Calculated properties

According to r²SCAN, Sr2Zn2O2SeS (P3m1) has an effective longitudinal optical phonon frequency of 41 meV.
According to HISS, a (010)-oriented CdZn3Se2Te2 surface (Cm) (10.5 Å thick film) has a surface electron affinity (EA) of 3.50 eV.
At the r2SCAN+rVV10 shifted to the HSE06 gap level, C17H12Cl2FeO (P-1) shows a direct absorption edge (α = 1 μm⁻¹) of 3.31 eV, a computed energy difference ΔE (absorption onset minus band gap) of 0.02 eV, a direct absorption edge (α = 10 μm⁻¹) of 3.41 eV, a coefficient of direct absorption for 589 nm light of 0.00 per μm and a maximum theoretical PV efficiency for a 0.5-micrometer-thick absorber (direct absorption only) of 1.6 %.
At the r²SCAN level, a (010)-oriented BiV3O9 surface (C2221) (outermost layer 2 O, subsurface 2 V) shows an outward relaxation of surface O atoms relative to the slab center of 0.01 Å.
At the r²SCAN level, Sc2H4S (R-3m) shows a mean atomic volume of 9.6 Å³/atom.
At the GGA-PBEsol level, Sc incorporated on the Cd sublattice (Sc(Cd)) in stannite Cu2CdGeTe4 (1 out of 4) shows a substitution energy E_sub of -0.99 eV.
At the PBEsol+DMFT at 600 K with a fixed double counting level, Zr2Mn3Ni (R-3m) shows a magnetic-ion PDOS normalized to the total DOS at the poorer DMFT gap edge (0 when the gap is absent or determined by a wide band) of 0.00 %.
According to r²SCAN, Ba2AuZn3Ga4 (P-4m2) has a DOS at E_F of 0.47 per eV per atom.
According to r²SCAN, B20 PdAl has a minimum optical phonon frequency ω_min at the Γ point (imaginary modes negative) of 131.5 1/cm.
At the HSE06+D3 level, Be(OH)2 (P212121) shows a formation enthalpy of -1.79 eV atom⁻¹. When it is measured, the formation enthalpy is -902.5 kJ/mol (298 K).
According to r²SCAN, Fe3Al13 (R3c) has a mean atomic volume of 14.3 Å³/atom.
According to HSE, Mg3MoO6 (R3) has a computed electronic band gap of 3.85 eV.